[DFT (r2SCAN)] hexagonal PdPtSn2Zn3 in P63/mmc, #194: Pd-4d N(E_F) per eV per Pd atom = 0.12, Pt-5d N(E_F) per eV per Pt atom = 0.14, Zn-3d N(E_F) per eV per Zn atom = 0.006, Sn-5s N(E_F) per eV per Sn atom = 0.059, Sn-5p N(E_F) per eV per Sn atom = 0.34
[r²SCAN+rVV10] BaSrRhAs in Amm2: Ba-5d N(E_F) per eV per Ba atom = 0.11, Sr-4d N(E_F) per eV per Sr atom = 0.060, Rh-4d N(E_F) per eV per Rh atom = 0.11, As-4s N(E_F) per eV per As atom = 0.00, As-4p N(E_F) per eV per As atom = 0.052
[DFT (r2SCAN)] tetragonal LaP2PtRh in P4/nmm, #129: La-5d N(E_F) per eV per La atom = 0.30, La-4f N(E_F) per eV per La atom = 0.073, Rh-4d N(E_F) per eV per Rh atom = 0.54, Pt-5d N(E_F) per eV per Pt atom = 0.23, P-3p N(E_F) per eV per P atom = 0.27
[r²SCAN+rVV10] MnScSn2Te5 in Cmc21: Mn-3d N(E_F) per eV per Mn atom = 0.18, Sc-3d N(E_F) per eV per Sc atom = 0.13, Sn-5s N(E_F) per eV per Sn atom = 0.13, Sn-5p N(E_F) per eV per Sn atom = 0.11, Te-5s N(E_F) per eV per Te atom = 0.004, Te-5p N(E_F) per eV per Te atom = 0.36
[DFT (r2SCAN)] monoclinic Au7Ca3Si2 in P2/m, #10: Ca-3d N(E_F) per eV per Ca atom = 0.26, Au-5d N(E_F) per eV per Au atom = 0.073, Si-3p N(E_F) per eV per Si atom = 0.45
[DFT (r2SCAN)] monoclinic Ca2La2PdPt2 in C2/m, #12: Ca-3d N(E_F) per eV per Ca atom = 0.28, La-5d N(E_F) per eV per La atom = 0.78, La-4f N(E_F) per eV per La atom = 0.059, Pd-4d N(E_F) per eV per Pd atom = 0.080, Pt-5d N(E_F) per eV per Pt atom = 0.093
[DFT (r2SCAN)] cubic BLi2Pd3 in P4332, #212: Pd-4d N(E_F) per eV per Pd atom = 0.24, B-2p N(E_F) per eV per B atom = 0.69
[DFT (r2SCAN)] rhombohedral Cd3Na3O8Os in R-3m, #166: Cd-4d N(E_F) per eV per Cd atom = 0.023, Os-5d N(E_F) per eV per Os atom = 2.01, O-2p N(E_F) per eV per O atom = 0.30
[DFT (r2SCAN)] hexagonal AgIn3Mg3Rh2 in P-62m, #189: Rh-4d N(E_F) per eV per Rh atom = 0.64, Ag-4d N(E_F) per eV per Ag atom = 0.029, In-5s N(E_F) per eV per In atom = 0.065, In-5p N(E_F) per eV per In atom = 0.45
[r²SCAN+rVV10] monoclinic ISe4V in C2/c, #15: V-3d N(E_F) per eV per V atom = 0.74, Se-4p N(E_F) per eV per Se atom = 0.046, I-5p N(E_F) per eV per I atom = 0.27
[DFT (r2SCAN)] orthorhombic NiP2V in Pnma, #62: V-3d N(E_F) per eV per V atom = 0.62, Ni-3d N(E_F) per eV per Ni atom = 0.30, P-3p N(E_F) per eV per P atom = 0.14
[DFT (r2SCAN)] tetragonal AgCu8 in I4/mmm, #139: Cu-3d N(E_F) per eV per Cu atom = 0.10, Ag-4d N(E_F) per eV per Ag atom = 0.050